Simulation summary

compound; space group; method; remark; result
Ca2TiSe4; P1; r2SCAN; -; net moment per formula unit 0.00 μB
PtSi2As4; P-1; r²SCAN+rVV10; -; magnetic moment 0.00 μB/formula unit
Co2(PO4)F; I41/amd; r²SCAN+U+rVV10; -; magnetic moment 0.00 μB/formula unit
ErAlSi2; P-3m1; HSE06; another spin order may be lower; total magnetic moment per formula unit 3.00 μB
TlReO4; P4/nbm; r2SCAN; -; net moment 0.00 μB/formula unit
Ti2Ge; P63/mmc; r2SCAN; -; magnetic moment 0.00 μB/formula unit
CsLuCdSe3; Cmcm; HSEsol; -; total spin moment per formula unit 0.00 μB
K2CrSe2; Immm; PBE; -; net moment per formula unit 0.00 μB
Na3PaCl7; Cm; r²SCAN+rVV10; -; total spin moment 1.00 μB/formula unit
TiNi4Rh; F-43m; r2SCAN; -; net magnetic moment 1.91 μB per formula unit
AgMgGaSe3; Cm; r²SCAN+rVV10; -; net moment 0.00 μB/formula unit
BiInF8; P6222; r²SCAN+rVV10; -; net magnetic moment per formula unit 0.00 μB
Ru2CoSn; Fm-3m; PBE; -; net moment per formula unit 3.00 μB
Sr2MnCl6; P21/c; r²SCAN+U+rVV10; -; magnetic moment per formula unit 0.00 μB
C12H12Br2Cl2CuN2; P-1; rVV10; -; net magnetic moment per formula unit 1.00 μB
alpha-CoI2; P-3m1; BEEF-vdW; in its own antiferromagnetic order; net magnetic moment 0.00 μB per formula unit
KBiP2S6; P21; r²SCAN+rVV10; -; net magnetic moment 0.00 μB/formula unit
Re2GaAlSi2; Pmma; r2SCAN; -; total spin moment 0.00 μB per formula unit
Co2AgCu2In; P3m1; PBEsol; another spin order may be lower; magnetic moment 2.06 μB per formula unit
MgNiO3; R-3; r2SCAN; -; net magnetic moment 0.00 μB per formula unit
Fe2Au5Si; Pbam; optB86b-vdW; not the ground state; net magnetic moment 5.87 μB per formula unit
HgGa4Sb4Te; R3m; r2SCAN; -; magnetic moment 0.00 μB per formula unit
NiSnS; P213; r²SCAN+rVV10; -; net magnetic moment 0.00 μB per formula unit
Ca2ZrS4; Cmmm; r²SCAN+rVV10; -; total magnetic moment 0.00 μB/formula unit